DFT results

AuK5PoO2 (P4/mmm) | r2SCAN+rVV10 shifted to the HSE06 gap | calculated onset above band gap: 0.65 eV | onset of direct absorption at 10 per μm: 3.76 eV | direct absorption at 589 nm: 0.00 per μm | efficiency of an ideal solar cell 0.5 μm thick by direct absorption: 4.3 %
Ba3RuN3 (P63/m) | r²SCAN | states at the Fermi level: 0.15 per eV per atom
InSnS3 (P-31m) | rVV10 | lowest optical phonon at the zone centre (negative if imaginary): 46.06 cm⁻¹
Al3Pd2Co (P4/mmm) | r²SCAN | unscreened plasma energy of free electrons: 5.91 eV | least unscreened plasma energy over polarisations: 3.22 eV | lowest plasmon: 18.34 eV | plasmonic quality −ε1/ε2 at 633 nm: 0.66 | sunlight absorbed by an opaque piece: 35 % | daylight through a 10 nm film: 55 %